DFT results

With r2SCAN+rVV10, we obtain for P4O6S (P2_1/c, #14) a mean Bader basin volume (P) of 11.7 Å³, a mean Bader basin volume (O) of 15.5 Å³ and a mean Bader basin volume (S) of 32.7 Å³.
Calculations on Y4MnS7 (yttrium manganese sulfide) (Cm, #8) with r2SCAN yield a distance to the next valence band of its spin of 0.12 eV.
With HSE06+SOC, we obtain for LaTe2 (lanthanum telluride) (Pma2, #28) a undoped conductivity over relaxation time (300 K) of 10 ×10¹⁸ per Ω m s, a undoped conductivity over relaxation time (600 K) of 21 ×10¹⁸ per Ω m s and a undoped conductivity over relaxation time (900 K) of 34 ×10¹⁸ per Ω m s.
Calculations on antisite O on the S sublattice in K3VO3S (P2_1/m, #11) (defect formation energy minimized over growth conditions) with r2SCAN with HSE06 band edges yield a formation energy with Fermi level in mid gap of 0.24 eV.